First-principles data

1. Bi2O2(SeO4) (Ccce), interstitial Bi: DFT-HSE06 transition level above valence band (+3/+1) 2.48 eV, transition level below conduction band (+3/+1) 1.05 eV
2. CuMnFeS4 (P4122), (100) surface, ending in half a plane of S over half a plane of Mn, half a plane of S and Cu2MnFeS4: DFT-r2SCAN tensile surface stress averaged over directions -0.1 N/m
3. Sn6PoSe5 (No. 12): r2SCAN+rVV10 band centre from the Fermi level (filled shells, Se 4p) -3.60 eV
4. Ca2(HF)2(AsF6)(HF2)2F (No. 95): r2SCAN shifted to the HSE06 gap onset of direct absorption at 1 per μm 8.31 eV, calculated onset above band gap 0.31 eV, onset of direct absorption at 10 per μm 8.92 eV, direct absorption at 589 nm 0.00 per μm, efficiency of an ideal solar cell 0.5 μm thick by direct absorption 0.0 %